Simulation summary

DFT-r2SCAN run on K3LiSiO4 (space group C2) finished: unit cell volume (Z = 4) = 573.1 Å³
DFT-r2SCAN run on AgGeSiAs3 (space group P1) finished: unit-cell volume (Z = 1) = 138.6 Å³